r2SCAN+rVV10 gives In₂AuTe in Pmn2₁, #31 a volume of 27 Å³ per atom.

HSE06 predicts that the (110) surface of Rb2RhCo2S4 in Fmmm (7.4 Å film) has a calculated E_gap of 0.4 eV.

GW (G0W0@r2SCAN) predicts that VAlO₄ in Cmcm, #63 has a calculated minimum vertical band gap of 5.489 eV.

r2SCAN gives PdWNb in P4/nmm, #129 a Fermi-level DOS including spin-orbit effects of 0.50 per eV per atom.

r2SCAN gives kesterite-type ZnCu₂GeSe₄ (T = 300 K) a lattice contribution to the thermal conductivity of 6.4 W/(m K), a lattice contribution to thermal conductivity in the isotopically pure limit of 6.5 W/(m K), a κ_L at 100 nm grain size of 2.7 W/(m K), a lattice contribution to the thermal diffusivity of 3.6 mm²/s, an isochoric heat capacity Cv of 1.81 MJ/(m³ K) and a mode-heat-capacity-weighted average anharmonic linewidth as a percentage of frequency of 2.2. Experimentally, ZnCu2GeSe4 (phase not stated) has a thermal conductivity of 3.21 W/(m K) (300 K).

r2SCAN+rVV10 with HSE06 band edges gives HfGeTe₄(010) [Cmc2₁] covered by ZrSe₃(001) [P2₁/m] a valence band discontinuity ΔE_v (positive if higher in the film) of -1.04 eV and a conduction band discontinuity ΔE_c (positive if higher in the film) of -0.75 eV.

r2SCAN+SOC predicts that ZnRh₂Y₂ in C2/c, #15 (remark: doubtful: it includes the strain energy of another functional's geometry) has a ΔE_f of -0.8 eV atom⁻¹.

r2SCAN gives Fe₆TaTi₅ in Cmmm, #65 a magnitude of the Ti spin magnetic moment with spin-orbit coupling of 0.57 μB, a magnitude of the Ta spin magnetic moment with spin-orbit coupling of 0.33 μB, a magnitude of the Fe spin magnetic moment with spin-orbit coupling of 1.08 μB and a total spin magnetization with SOC of 1.33 μB per formula unit.

r2SCAN predicts that the Al₅Cu₄Rh (1 1 0) surface in P4/m, #83 (13.9 Å thick) has an E_surf of 1.7 J/m².

SevenNet-0 (machine-learned potential) gives Al₃In₂As₂Sb₃ in R3m, #160 a lowest Γ-point phonon frequency excluding acoustic modes (imaginary reported as negative) of 28.48 cm⁻¹.

HSE06 gives half-Heusler PbAuSc a calculated E_gap of 0.2 eV.

r2SCAN predicts that CrAuSe₄ in P2/m, #10 has a ∂E_g/∂p of -58.1 meV/GPa, a calculated hydrostatic deformation potential of the gap (dE_g/dlnV) of 2.36 eV, a calculated volume deformation potential of the minimum direct band gap of 0.63 eV, a logarithmic volume derivative of the magnetic moment of 0.31 and a bulk modulus of 40.6 GPa.

r2SCAN+rVV10 gives MnIn2Se3S in P1 (at 600 K) a κ_L along a in a single 100 nm grain of 1.2 W/(m K), a lattice thermal conductivity along the b axis within a single 100 nm grain of 1.2 W/(m K) and a κ_L ∥ c (within one 100 nm grain) of 1.6 W/(m K).

r2SCAN+rVV10 shifted to the HSE06 gap predicts that C6H8KN5O2 in C2/c has a long-wavelength limit of the optical refractive index n_∞ of 1.70, an electronic part of the relative permittivity (ε_el) of 2.88, a 589 nm refractive index of 1.74, a static electronic birefringence of 0.392, a birefringence at a wavelength of 589 nm of 0.448 and a constringence of 22.

HSE06+SOC gives p-type transport in CaSr₃O₄ in Cmmm, #65 a Seebeck coefficient at 900 K and a carrier concentration of 1e+18 cm⁻³ of 874 uV/K, a Seebeck coefficient at 900 K and a carrier concentration of 1e+19 cm⁻³ of 675 uV/K, a Seebeck coefficient at 900 K and a carrier concentration of 1e+20 cm⁻³ of 477 uV/K and a Seebeck coefficient at 900 K and a carrier concentration of 1e+21 cm⁻³ of 284 uV/K.

r2SCAN shifted to the HSE06 gap gives Zr₃Li₁₄K₂O₁₄ in Immm, #71 a refractive index for 589 nm light polarised parallel to the a-axis of 1.79, a refractive index for 589 nm light polarised parallel to the b-axis of 1.79 and a n (E ∥ c, λ = 589 nm) of 1.78.

r2SCAN gives TiLaAsO₂ in Cmcm, #63 a reflectivity at 450 nm of 38 %, a reflectivity at 550 nm of 33 %, a reflectivity at 633 nm of 34 % and a reflectivity at 650 nm of 34 %.

r2SCAN+U ΔSCF, scaled to measurement gives NaBa4B3N6 in Im-3m an estimated lowest 4f→5d absorption energy of Ce³⁺ of 2.66 eV.

r2SCAN gives IrLaRa₂O₆ in Fm-3m, #225 a site-projected magnetic moment of Ir of 0.87 μB and a site-projected magnetic moment of O of 0.12 μB.

SevenNet-l3i5 (machine-learned potential) gives CrNb9 in P4/mmm a lowest Γ-point phonon frequency excluding acoustic modes (imaginary reported as negative) of 21.52 cm⁻¹.

r2SCAN+rVV10 gives Zr2Te4O11Cl2 in P-1 an in-plane m_e* of 1.9 m₀, a density of states effective mass for electrons of 3.7 m₀, an effective density of states at the conduction band edge at room temperature of 1.8e+20 cm⁻³, a gap to the next-higher conduction band of 0.02 eV, a hole effective mass of 1.0 m₀ and a hole mass m_h along the layers of 0.91 m₀.

PBEsol predicts that Nb substituting for W (next to 6 Mo and 2 W) in W5Mo7 in C2/m (1 in 15) has an energy of substitution of -0.4 eV.

r2SCAN gives Bi2CdHfO6 in R3 an electric field gradient (EFG) V_zz at cadmium nuclei of 7.92 ×10²¹ V/m², an electric field gradient asymmetry η at the cadmium nucleus of 0.00, an electric field gradient (EFG) V_zz at hafnium nuclei of 13.2 ×10²¹ V/m², an electric field gradient asymmetry η at the hafnium nucleus of 0.00, a magnitude of e²qQ/h at the Hf site of 1078 MHz and a highest pure quadrupole resonance frequency of hafnium of 231 MHz.

r2SCAN+rVV10 predicts that C₃H₆ClN₃O₄ in Cmc2₁, #36 has a bulk/shear modulus ratio of 1.94, a P-wave velocity V_P of 4.26 km/s, a transverse elastic wave velocity v_t of 2.35 km/s, an average elastic wave velocity v_m of 2.62 km/s, a Debye characteristic temperature of 366 K and a κ_min of 1.1 W/(m K).